DFT results

When the lanthanum gold zinc silicide La3Au2Zn2Si4 (space group Immm) is calculated with r2SCAN, the DOS at EF with SOC is 0.42 per eV per atom.

We ran r2SCAN on the Ti-W-Cr compound TiW4Cr (space group C2/m) and found that its DOS at EF with SOC is 0.49 per eV per atom and its atomisation energy per atom including spin-orbit effects is 6.39 eV atom⁻¹.

We ran r2SCAN on Y6IrAg5 (space group Cmmm) and found that its DOS at EF with SOC is 0.63 per eV per atom.

When Hf2CP (space group P6_3/mmc) is calculated with r2SCAN, the DOS at EF with SOC is 0.38 per eV per atom and the atomisation energy per atom including spin-orbit effects is 7.00 eV atom⁻¹.

We ran r2SCAN on the molybdenum platinum silicide MoPtSi (space group Pnma) and found that its DOS at EF with SOC is 0.41 per eV per atom.

When Sr2ScZn3Sn4 (space group P-4m2) is calculated with r2SCAN, the DOS at EF with SOC is 0.36 per eV per atom.

We ran r2SCAN on the Sc-Ir-Pd compound Sc2IrPd (space group Fm-3m) and found that its DOS at EF with SOC is 0.51 per eV per atom.

When the titanium tungsten carbide Ti3WC4 (space group I4/mmm) is calculated with r2SCAN, the DOS at EF with SOC is 0.27 per eV per atom and the atomisation energy per atom including spin-orbit effects is 7.28 eV atom⁻¹.